Computed values

Within r2SCAN+rVV10, Mg2Ba2As3 in No. 12 is found to have a conventional cell volume of 794.9 Å³, a number of formula units Z of 4 and a volume per atom of 28.39 Å³.
Zn2Hg2S3Se in No. 8 was studied in vdW-DF-cx, where its conventional cell volume equals 378.3 Å³, its number of formula units Z equals 2 and its volume per atom equals 23.64 Å³.
HfNi2Si2 in I4/mmm was studied in SevenNet-l3i5 (machine-learned potential), where its conventional cell volume equals 136.6 Å³, its number of formula units Z equals 2 and its volume per atom equals 13.66 Å³.
SnTiPb2O6 in No. 139 was studied in PBEsol, where its conventional cell volume (20 atoms) equals 255.0 Å³ and its volume per atom equals 12.75 Å³.
Cd6Te3SSe2 in No. 8 was studied in PBE, where its conventional cell volume (Z = 2) equals 771.9 Å³ and its volume per atom equals 32.16 Å³.
Within PBE, Y5Co2Sb in I4/mcm is found to have a conventional cell volume of 778.2 Å³, a number of formula units Z of 4 and a volume per atom of 24.32 Å³.
Within PBEsol, SrB2Te4 in No. 97 is found to have a conventional cell volume of 382.4 Å³, a number of formula units Z of 2 and a volume per atom of 27.31 Å³.
Within r2SCAN, Ag6ScZr in No. 187 is found to have a conventional cell volume (8 atoms) of 148.0 Å³.
Within r2SCAN, AuNb7 in No. 123 is found to have a conventional cell volume of 143.2 Å³ and a number of formula units Z of 1.
UGa2TlBr8 in No. 10 was studied in r2SCAN+rVV10, where its conventional cell volume equals 432.1 Å³ and its number of formula units Z equals 1.
Within r2SCAN+U, GaFeCdCaO5 in No. 19 is found to have a conventional cell volume (36 atoms) of 438.8 Å³.
Within vdW-DF-cx, Zn2HgCdS4 in No. 111 is found to have a conventional cell volume of 182.3 Å³, a number of atoms in the cell of 8 and a volume per atom of 22.79 Å³.
ZnCo2 in No. 96 was studied in r2SCAN, where its conventional cell volume (Z = 20) equals 711.6 Å³.
Within r2SCAN, YTaRu4Sn2 in R-3m is found to have a conventional cell volume (hexagonal axes) of 402.0 Å³ and a number of formula units Z of 3.
Within PBEsol, KNa2AsO4 in I-42m is found to have a conventional cell volume of 239.6 Å³ and a number of formula units Z of 2.
Pt2NiAuAl6 in P3m1 was studied in EAM (force field), where its conventional cell volume equals 167.7 Å³ and its number of formula units Z equals 1.